moncheite (platinum ditelluride)
functional: r2SCAN
ρ(300 K): 33.3 uOhm cm

AlO₄Ru (I4₁md, no. 109), double counting: following, kelvin: 600
functional: PBEsol+DMFT at 600 K
spectral weight on magnetic ions normalised to the total at the poorer edge of the DMFT energy gap, assigned 0 if there is no gap or a broad band sets it: 51 %

Li₅NO₂Sr (P6₃/mmc, no. 194)
functional: HSE06
theoretical bandgap: 3.51 eV

Cu2BrCl (P-4m2)
functional: PBEsol
modulus of rigidity (Hill average): 11.78 GPa
Young's modulus E in the Hill approximation: 33.11 GPa
maximum zone-centre phonon frequency ω_max of the modelled cell: 240.3 cm^-1
formation energy referenced to the F-43m phases of CuBr and CuCl: 3.599 meV/atom
Poisson's ratio from the Hill-averaged bulk and shear moduli: 0.406
longitudinal sound velocity v_l (polycrystalline): 3.852 km s⁻¹

GdRu₃Si₂ (P6/mmm, no. 191)
functional: PBE
max. atomic moment: 7.00 Bohr magnetons
J_s: 0.76 T
abs(P(E_F)): 22 %
energy advantage of parallel spin alignment over the best alternative arrangement: 9 meV per magnetic atom

Ge₈S₂Se₅Te (Pm, no. 6)
functional: rev-vdW-DF2
E_f: -0.25 eV atom⁻¹

Na₂O₃Ti (C2/c, no. 15)
functional: r2SCAN
remark: without LO-TO splitting
maximum zone-center phonon frequency (no LO-TO splitting): 797 cm^-1

EuHfO₆Sb (P312, no. 149)
functional: r2SCAN
ρ_calc: 7.42 g/cc
formation energy ΔE_cp relative to the most competing phases: 76 meV/atom
E_coh: 5.87 eV atom⁻¹

Hg4SeS3 (P-43m)
functional: PET-OMAD-S (machine-learned potential)
polycrystalline transverse sound velocity: 1.348 km s⁻¹
elastic-constant Debye temperature T_D: 152.7 K

Al₂GaP₂Sb (Cm, no. 8)
functional: PBEsol+D3
theoretical bandgap: 0.73 eV

ordered Hf₀.₂Ti₀.₈P (R-3m, no. 166)
functional: r2SCAN
B_0: 145 GPa

SrPdO2 (P4/mmm)
functional: PBEsol
magnetization M: 0.00 μ_B/atom